H2 K1 Rb1 (#160); vdW-DF; unit cell volume (hexagonal axes, 12 atoms) 313.8 Å³; volume per atom 26.15 Å³
Lu1 O6 Ta1 Ti1 (#163); DFT (PBEsol); volume of the unit cell 216.3 Å³; number of atoms in the cell 18
Ge4 Pb1 Si2 Sn1 (#42); DFT (PBEsol); volume of the conventional unit cell 813.3 Å³; number of atoms in the cell 32; volume per atom 25.42 Å³
Ca4 Cs1 K2 Rb1 Sb4 (#107); DFT (PBEsol); volume of the unit cell 944.0 Å³; number of formula units Z 2